First-principles data

## trigonal lutetium oxyselenide(11-20) slab (P-3m1), t_film = 5.6 Å
hybrid DFT (HSE06) results
surface ionization potential (IP): 4.78 eV

## tetragonal GeSc₂Te₄(100) slab (I-4m2), t_film = 5.8 Å
hybrid DFT (HSE06) results
surface ionization potential (IP): 5.26 eV

## TaO(PO4) (P4/n), (001) surface
DFT (r2SCAN) results
surface ionization potential (IP): 9.23 eV

## rhombohedral AsCdInS(01-18) slab (R3m), AsCdInS-terminated, with AsCdInS beneath, from the bulk band edges
r2SCAN+rVV10 results
surface ionization potential (IP): 5.43 eV

## monoclinic ordered Hf₀.₂₅Zr₀.₅Ti₀.₂₅S₂ (Pm), sheet, 1L nanosheet
r2SCAN+D3(BJ) results
surface ionization potential (IP): 6.59 eV

## SnO2 (Pbcn), (010) surface, ending in 2 O over 2 Sn, from the bulk band edges
hybrid DFT (HSE06) results
surface ionization potential (IP): 8.52 eV
expt.: SnO2 (P42/mnm): surface ionisation energy 7.9 eV

## tetragonal FSSm(001) slab (P4/nmm), S-terminated, with Sm beneath, from the bulk band edges
DFT (r2SCAN) results
remark: 4f levels left out
surface ionization potential (IP): 6.77 eV

## rhombohedral BaC₂O₆Zn(01-12) slab (R-3), O-terminated, with C, O, O and BaZn beneath, from the bulk band edges
hybrid DFT (HSE06) results
surface ionization potential (IP): 8.35 eV